AuSe$_{3}$SrY (P2$_{1}$/m, No. 11) / r2SCAN+rVV10 shifted to the HSE06 gap / n at 589 nm along the indicatrix axis 27° from the crystallographic c axis: 2.87 / refractive index n$_{b}$ at 589 nm: 2.91 / refractive index for 589 nm light polarised at an angle of 12° to the a-axis: 3.15
beta-Sr2CrO4 (Pna21) / r2SCAN+U shifted to the HSE06 gap / refractive index along the a axis at 589 nm: 1.95 / refractive index n$_{b}$ at 589 nm: 1.94 / refractive index at 589 nm for light polarized along c: 1.94